Computed values

a LaY17Bi6O36(1-10) slab [P1] was studied in r2SCAN meta-GGA, where its E_surf equals 0.9 J/m².
Within r2SCAN meta-GGA, an AlSiO2N(111) slab [Cc] (remark: may be polar) is found to have an E_surf of 1.3 J/m².
The (11-20) surface of Co2AgCu [R-3m] (6.5 Å film) was studied in HSE06 hybrid DFT (remark: doubtful: it includes the strain energy of another functional's geometry), where its E_surf equals 0.9 J/m².
a FeSn(PO4)2(001) slab [P2_1/m] (O termination above P) was studied in r2SCAN+U, where its E_surf equals 0.9 J/m².
a FrCuAs(010) slab [C2/m] (4.1-Å-thick slab) was studied in r2SCAN+D3(BJ)-ATM+SOC (remark: doubtful: it includes the strain energy of another functional's geometry), where its E_surf equals 0.7 J/m².
The (150) surface of Li10Au3Zn4GaAl2As10 [C222] was studied in r2SCAN meta-GGA, where its E_surf equals 0.6 J/m².
a Ba3SrZn2W2O12(0001) slab [R3m] was studied in r2SCAN meta-GGA, where its E_surf equals 1.0 J/m².
Within EAM (force field), the (001) surface of Ti2Co7 [Fmmm] (11.6 Å film) is found to have an E_surf of 1.7 J/m².
a PdGeF6(111) slab [Fm-3m] was studied in r2SCAN meta-GGA (remark: perhaps lowered by a distortion), where its E_surf equals 0.5 J/m².
Within r2SCAN meta-GGA, a MgAg7Zn4(010) slab [Cmmm] is found to have an E_surf of 1.0 J/m².
Within r2SCAN meta-GGA, a PdPtHg2(111) slab [Cmcm] is found to have an E_surf of 0.8 J/m².
Within r2SCAN+rVV10, the (130) surface of Cd5TeSe4 [I-4] is found to have an E_surf of 0.6 J/m².